Computed values

Q: What does DFT (PBE) give for HfB (Pbam)?
A: The volume of the unit cell is 210.4 Å³ and the number of formula units Z is 8.

Q: What does r2SCAN meta-GGA give for ordered CdSnS1.5Te0.5 (P4mm, no. 99)?
A: The unit cell volume (8 atoms) is 199.0 Å³.

Task: estimate the DFT (PBE) result for antifluorite lithium oxide.
Answer: volume of the unit cell (Z = 4) 99.03 Å³ and volume per atom 8.253 Å³

Q: What does r2SCANh give for Li4Ta3NbO12 (R3)?
A: The unit cell volume (hexagonal axes) is 626.4 Å³, the number of formula units Z is 3 and the volume per atom is 10.44 Å³.

Q: What does r2SCAN meta-GGA give for Si5As2 (Cmcm)?
A: The unit-cell volume (28 atoms) is 613.5 Å³.

Task: estimate the r2SCAN+rVV10 result for ordered BeTe0.75S0.25 (I-42m, no. 121).
Answer: volume of the conventional unit cell (16 atoms) 322.2 Å³

Task: estimate the r2SCAN+rVV10 result for NdInTe4 (P4/nbm, no. 125).
Answer: unit cell volume 400.2 Å³ and number of atoms in the cell 12

Task: estimate the r2SCAN+D3(BJ) result for HfGe3O8 (P2/m, no. 10).
Answer: unit cell volume (Z = 1) 120.4 Å³

Task: estimate the PET-OMAD-S (machine-learned potential) result for tellurium trioxide (P6322, no. 182).
Answer: unit cell volume 93.63 Å³ and number of atoms in the cell 8

Q: What does DFT-LDA give for cubic perovskite AgMgF3?
A: The volume of the unit cell is 56.53 Å³ and the number of atoms in the cell is 5.

Task: estimate the PET-MAD-S 1.6 (machine-learned potential) result for Rh4AuMg3 (Cmmm, no. 65).
Answer: unit cell volume (16 atoms) 239.1 Å³ and volume per atom 14.94 Å³

Q: What does r2SCAN meta-GGA give for Na3(O2)2 (P-4m2, no. 115)?
A: The unit cell volume is 89.95 Å³ and the number of formula units Z is 1.